Simulation summary

Sn₃Y₂Zn₆ (P-62m)
functional: r²SCAN
density of states at the Fermi level with spin-orbit coupling: 0.20 per eV per atom